[r2SCAN+rVV10] dinickel silicide (001)/iron trigallide (101) stack: shortest nearest-neighbor distance across the interface = 2.26 angstrom, interface dipole barrier = -0.03 eV
[r2SCAN+rVV10] Y₂BiO₂(001)/CZTSe(100) stack: shortest nearest-neighbor distance across the interface = 2.87 angstrom, interface dipole barrier = -1.31 eV
[r2SCAN+rVV10] lanthanum oxychloride (001)/copper niobium selenide (100) stack: shortest nearest-neighbor distance across the interface = 2.35 angstrom
[r2SCAN+rVV10] P4/mmm TiAl(101) on Pca21 ZrO2(210): shortest nearest-neighbor distance across the interface = 2.06 angstrom, interface dipole barrier = 1.19 eV
[r2SCAN+rVV10] P213 PdGa(100) on P63/mmc MgMoN2(0001): shortest nearest-neighbor distance across the interface = 2.61 angstrom, interface dipole barrier = 1.16 eV
[r2SCAN+rVV10] P3121 GeO2(10-11) on R-3c GaF3(10-14): shortest nearest-neighbor distance across the interface = 1.73 angstrom, interface dipole barrier = -1.68 eV
[r2SCAN+rVV10] tantalum dioxide (110)/calcium dialuminate (100) stack: shortest nearest-neighbor distance across the interface = 1.73 angstrom, interface dipole barrier = 1.35 eV
[r2SCAN+rVV10] Pt₂B(10-10)/rubidium hexachlorostannate (111) stack: shortest nearest-neighbor distance across the interface = 3.10 angstrom, interface dipole barrier = 0.75 eV
[r2SCAN+rVV10] trigonal germanium dioxide (10-10)/zinc hexafluorostannate (01-12) stack: shortest nearest-neighbor distance across the interface = 1.82 angstrom
[r2SCAN+rVV10] P-3m1 Ta2C(01-11) on Fm-3m K2Te(111): shortest nearest-neighbor distance across the interface = 2.97 angstrom, interface dipole barrier = 3.12 eV
[r2SCAN+rVV10] tantalum diboride (0001)/indium monoselenide (0001) (P6₃/mmc) stack: shortest nearest-neighbor distance across the interface = 2.51 angstrom, interface dipole barrier = -0.17 eV
[r2SCAN+rVV10] actinium dihydride (111)/chromium germanium telluride (0001) stack: shortest nearest-neighbor distance across the interface = 2.93 angstrom, interface dipole barrier = -2.22 eV
[r2SCAN+rVV10] Zr₅Te₆(10-11)/platinum diarsenide (100) stack: shortest nearest-neighbor distance across the interface = 2.54 angstrom, interface dipole barrier = -1.03 eV
[r2SCAN+rVV10] beryllium(0001)/copper aluminum diselenide (110) stack: shortest nearest-neighbor distance across the interface = 2.20 angstrom, interface dipole barrier = 0.88 eV
[r2SCAN+rVV10] LaGa₂(10-11)/ScAlN₂(110) [wurtzite (10-10)] stack: shortest nearest-neighbor distance across the interface = 2.05 angstrom, interface dipole barrier = 1.02 eV
[r2SCAN+rVV10] dimolybdenum carbide (010)/CaGe₂O₅(010) stack: shortest nearest-neighbor distance across the interface = 1.84 angstrom, interface dipole barrier = -0.88 eV